## CaPdGe2 (Immm)
r²SCAN results
energy of formation: -0.65 eV per atom

## Ti2SnO6 (P-31m), Ti_i defect
r2SCAN with HSE06 band edges results
remark: further charges may be stable
zero phonon line (hole capture at charge +3): 3.29 eV
relaxation energy (hole capture at charge +3): 0.89 eV
mean phonon energy (hole capture at charge +3): 74 meV
lower bound on the Huang Rhys factor (hole capture at charge +3): 12.0
classical barrier to nonradiative capture (hole capture at charge +3): 1.61 eV
emission peak if radiative (hole capture at charge +3): 2.40 eV

## ordered Si0.5Ge0.25Sn0.25 (Cm), -1.5% uniaxial deformation along [010]
BEEF-vdW results
lowest optical phonon at the zone centre (negative if imaginary): 27.83 cm⁻¹

## Co2Nb2O7 (C2/m)
r2SCAN+U results
remark: has imaginary modes; without LO-TO splitting
top optical phonon: 909 cm⁻¹

## IrAsP (P21/c), holes in the valence band
r2SCAN + SOC results
remark: The undoped crystal's own electrons and holes change the coefficient by 10 μV/K or more up to 10¹⁸ per cm³ at 900 K, and the second set's often at heavier doping and lower temperature too. Those values hang on the gap, and on giving electrons and holes the same relaxation time. r2SCAN usually makes a gap too narrow. HSE06 gives these bands a gap of 1.30 eV
highest power factor over relaxation time (with a coefficient of at least 100 microvolt per K, 300 K): 8.3 ×10¹⁰ W/(m K² s)

## CuMnPt2O6 (Cmmm), temperature: 300
r2SCAN+U results
share of the heat-carrying phonons' scattering that is by four-phonon collisions at 300 K by the Boltzmann equation in r2SCAN+U: 11.8 %
free path beyond which half of the heat is carried at 300 K by the Boltzmann equation in r2SCAN+U: 123.0 nm

## ordered Ta0.5Nb0.5S2 (P2/m)
rev-vdW-DF2 results
remark: doubtful: the result may have an error that comes from the set-up or the analysis
reflectance at 589 nm: 24.92 %
refractive index at 589 nm: 1.589
extinction coefficient at 589 nm: 1.328

## La3Mg3Pt2Au (P-62m)
r²SCAN results
mean Bader basin volume (La): 23.6 Å³
mean Bader basin volume (Mg): 8.7 Å³
mean Bader basin volume (Pt): 37.3 Å³
mean Bader basin volume (Au): 44.9 Å³

## C12H8Br2CuN4 (P-1)
rVV10 results
energy of formation: -0.06 eV per atom

## Mn2VCl6 (C2/m)
r2SCAN+U+rVV10 results
energy above hull: 0.0 meV/atom
density: 3.07 g/cm³

## Y6SeO12 (R-3), Y_i defect, in equilibrium with the host's decomposition products
r2SCAN with HSE06 band edges results
remark: further charges may be stable
formation energy with Fermi level at valence band top (charge +3): -0.14 eV
formation energy with Fermi level at valence band top (charge +2): 0.90 eV
formation energy with Fermi level at valence band top (charge +1): 1.71 eV

## LaBiO3 (R3c)
r²SCAN results
lattice thermal conductivity in its best direction at 300 K by the Boltzmann equation in r2SCAN: 2.70 W/(m K)